DFT results

Within DFT (r2SCAN), KCu2Cl4F [P21/c] is found to have a largest local moment of 0.63 Bohr magnetons, a saturation magnetic polarisation J$_{s}$ of 0.00 T and a ferromagnetic stabilization energy relative to the lowest competing magnetic order of -4 meV per magnetic atom.

delta-YH$_{2}$ was studied in PBE+D3, where its formation enthalpy equals -0.8 eV per atom. When YH2 (Fm-3m) is measured, the formation enthalpy is -226 kJ/mol (from hydrogen-saturated metal and H2 gas, van't Hoff plot).

A silver-on-cadmium antisite defect ($\mathrm{Ag_{Cd}}$) in Ag$_{2}$CdO$_{4}$ [I4$_{1}$/a] was studied in r2SCAN with HSE06 band edges, where its spectral width of the emission at T = 300 K (e⁻ capture, initial q = +1) equals 0.28 eV.

Within DFT (r2SCAN), Cs$_{7}$Ca$_{4}$(N$_{3}$)$_{15}$ [P-1] is found to have a shortest N–N bond length of 1.16 Å, a Ca–N nearest-neighbor distance of 2.38 Å and a Cs–N nearest-neighbor distance of 3.20 Å.